Computed values

CdScCsF$_6$ (#149) | LDA | volume of the conventional unit cell 169.2 Å³ | number of atoms in the cell 9